Calculated properties

Ti₄C₃N [Pm3̄m, #221] | HISS | min. optical phonon freq. at Γ (imag. as negative) 311.3 cm-1
Rh₂ZnIn [P4/mmm, #123], +2% biaxial strain in the (110) plane, other dimensions held | GGA-PBEsol | min. optical phonon freq. at Γ (imag. as negative) 114.3 cm-1
ScCo₂Sn [Fm3̄m, #225], at 5 GPa | HISS (remark: doubtful) | min. optical phonon freq. at Γ (imag. as negative) 171.1 cm-1
HfZr₂Cu [P4/mmm, #123], +0.8% biaxial strain in the (001) plane | PET-OMat-S (machine-learned potential) | min. optical phonon freq. at Γ (imag. as negative) 96.07 cm-1
Mo3N [P6322], on the lattice of Ti3N | GGA-PBEsol | min. optical phonon freq. at Γ (imag. as negative) 115.0 cm-1
ZnMoN₂ [P6₃mc, #186], +3% biaxial strain in the (10-10) plane | PET-MAD-S 1.6 (machine-learned potential) | min. optical phonon freq. at Γ (imag. as negative) 64.21 cm-1
Sc₂Ni₂Si [Immm, #71], -0.75% biaxial strain in the (001) plane | SevenNet-l3i5 (machine-learned potential) | min. optical phonon freq. at Γ (imag. as negative) 128.2 cm-1
Ca₂YS₃ [P3̄m1, #164], +3% uniaxial strain along [0001], other dimensions held | GGA-PBEsol | min. optical phonon freq. at Γ (imag. as negative) 112.2 cm-1
Cs₂AuH [R3̄m, #166] | PET-MAD-S 1.6 (machine-learned potential) | min. optical phonon freq. at Γ (imag. as negative) 45.00 cm-1
Zr₃Ti₃Te₄ [Amm2, #38] | rVV10 | min. optical phonon freq. at Γ (imag. as negative) 60.60 cm-1
Mn₅Fe [P6̄2m, #189], +3.38% shear strain between [11-20] and [1-100] | MEAM (force field) | min. optical phonon freq. at Γ (imag. as negative) 110.1 cm-1
MnMo4 [R-3m] | PET-OMat-S (machine-learned potential) (remark: not the ground state) | min. optical phonon freq. at Γ (imag. as negative) 173.4 cm-1